Computed values

According to r2SCAN+rVV10, a W dopant on a Cr site (W_Cr) in K2MgH4Cr2O10 (P-1, no. 2) (substituted fraction x = 1/6) (remark: doubtful: it includes the strain energy of another functional's geometry) has a ΔE_sub of -1.64 eV.

At the MACE-MPA-0 (machine-learned potential) level, an As dopant on a Te site (As_Te) in TaHfSe3Te (P3m1, no. 156) (substituted fraction x = 1/4) (remark: doubtful: it includes the strain energy of another functional's geometry) shows a ΔE_sub of 0.36 eV.

According to MACE-MPA-0 (machine-learned potential), a Mn dopant on a Pt site (Mn_Pt) in GaNiPtRh (F-43m, no. 216) (substituted fraction x = 1/8) has a ΔE_sub of 0.35 eV.

According to DFT (r2SCAN), a Cd dopant on an In site (Cd_In) in InRhLa4 (C2/c, no. 15) (substituted fraction x = 1/4) has a ΔE_sub of 0.71 eV.

At the DFT (r2SCAN) level, a Ge dopant on a Si site (Ge_Si) in RuTa2Si2 (C2/m, no. 12) (substituted fraction x = 1/12) shows a ΔE_sub of 0.92 eV.

At the r2SCAN+SOC level, a Si dopant on an Al site (Si_Al) in AlGa5Sb6 (Pmm2, no. 25) (substituted fraction x = 1/4) (remark: doubtful: it includes the strain energy of another functional's geometry) shows a ΔE_sub of 1.46 eV.

According to DFT (r2SCAN), a Sn dopant on a Ga site (Sn_Ga) (14-fold site) in Ga3RuSc (Pm-3m, no. 221) (substituted fraction x = 1/18) has a ΔE_sub of 0.00 eV.

At the TM level, a Te dopant on a Si site (Te_Si) (site 2 of 2) in alpha-Si3N4 (substituted fraction x = 1/12) (remark: doubtful: it includes the strain energy of another functional's geometry) shows a ΔE_sub of 7.80 eV.

According to DFT (r2SCAN), a Ga dopant on an Al site (Ga_Al) (next to 2 Al) in Al3CuY3 (P-1, no. 2) (substituted fraction x = 1/12) has a ΔE_sub of -0.66 eV.

At the PET-OMat-S (machine-learned potential) level, a Pb dopant on an In site (Pb_In) (next to 3 Cu, 3 In and 8 Ni) in In4Cu3Ni5 (P3m1, no. 156) (substituted fraction x = 1/12) shows a ΔE_sub of 0.96 eV.

At the r2SCAN+D3(BJ)+SOC level, Ge substituting for Sb (site 2 of 2) in In3AlAs2Sb2 (P3m1) (1 in 8) shows a ΔE_sub of 0.48 eV.

According to DFT (PBEsol), a Zr dopant on an Y site (Zr_Y) (14-fold site) in In2NiY6 (P-62m, no. 189) (substituted fraction x = 1/18) has a ΔE_sub of 0.20 eV.